Computed values

## MnUCl6 (P-31c)
r2SCAN+U+rVV10 results
shortest Mn–Cl bond length: 2.55 Å
shortest U–Cl bond length: 2.63 Å

## SnSb2O7 (P2_1/c)
r2SCAN+rVV10 results
ΔEf: -1.58 eV per atom